strontium tantalum oxynitride in Pmn2_1 by r2SCAN -> bulk modulus B 158 GPa